First-principles data

DFT (r2SCAN) gives Ba<sub>2</sub>MgB<sub>6</sub>O<sub>12</sub> (No. 148) a unit-cell volume (hexagonal axes) of 720.7 Å³ and a number of atoms in the cell of 63.